{"compound": "monoclinic Sr₃Ni₂Sb₄", "space_group": "C2/m", "method": "r2SCAN+rVV10", "interband ε2 (3 eV)": 8.9, "interband ε2 (5 eV)": 6.8}
{"compound": "rhombohedral La₃ScIr₈", "space_group": "R3m", "method": "r2SCAN", "interband ε2 (3 eV)": 13, "interband ε2 (5 eV)": 9.2}
{"compound": "rhombohedral CaPd₂Zn", "space_group": "R3̄m", "method": "r2SCAN", "interband ε2 (3 eV)": 6.7, "interband ε2 (5 eV)": 4.2}
{"compound": "Ba3In2Sn2", "space_group": "C2/m", "method": "r2SCAN", "interband ε2 (3 eV)": 12, "interband ε2 (5 eV)": 5.5}
{"compound": "Sc2HfZnN", "space_group": "P4/mmm", "method": "r2SCAN", "interband ε2 (0.5 eV)": 1.9, "interband ε2 (0.75 eV)": 4.3, "interband ε2 (1 eV)": 11, "interband ε2 (1.25 eV)": 14, "interband ε2 (1.5 eV)": 17, "interband ε2 (2 eV)": 16}
{"compound": "tetragonal Mg₂Ge", "space_group": "P4/nmm", "method": "r2SCAN", "interband ε2 (3 eV)": 20, "interband ε2 (5 eV)": 6.1}
{"compound": "cubic Mg₄Rh₇As₆", "space_group": "Im3̄m", "method": "r2SCAN", "interband ε2 (3 eV)": 15, "interband ε2 (5 eV)": 6.8}
{"compound": "monoclinic La₆Ge₂Te₃S", "space_group": "C2/m", "method": "r2SCAN+rVV10", "interband ε2 (3 eV)": 7.5, "interband ε2 (5 eV)": 8.8}
{"compound": "Cr4RuIr", "space_group": "F-43m", "method": "r2SCAN", "interband ε2 (3 eV)": 22, "interband ε2 (5 eV)": 13}
{"compound": "MgHfAu6", "space_group": "C2/m", "method": "r2SCAN", "interband ε2 (3 eV)": 13, "interband ε2 (5 eV)": 7.3}
{"compound": "tetragonal La₅MgZn₄", "space_group": "P4/mmm", "method": "r2SCAN", "interband ε2 (3 eV)": 8.1, "interband ε2 (5 eV)": 6.0}
{"compound": "orthorhombic Sr₂Pt₂Al", "space_group": "Immm", "method": "r2SCAN", "interband ε2 (0.5 eV)": 63, "interband ε2 (0.75 eV)": 37, "interband ε2 (1 eV)": 25, "interband ε2 (1.25 eV)": 20, "interband ε2 (1.5 eV)": 14, "interband ε2 (2 eV)": 9.6}
{"compound": "cubic Ce₃Ni₆Si₂", "space_group": "Im3̄m", "method": "r2SCAN", "interband ε2 (3 eV)": 15, "interband ε2 (5 eV)": 7.3}
{"compound": "W2Cr", "space_group": "I4/mmm", "method": "r2SCAN", "interband ε2 (3 eV)": 22, "interband ε2 (5 eV)": 21}
{"compound": "hexagonal Sc₃Ir₂CuAl₃", "space_group": "P6̄2m", "method": "r2SCAN", "interband ε2 (3 eV)": 14, "interband ε2 (5 eV)": 6.8}
{"compound": "hexagonal LaPdPt₃B", "space_group": "P6/mmm", "method": "r2SCAN", "interband ε2 (3 eV)": 14, "interband ε2 (5 eV)": 7.0}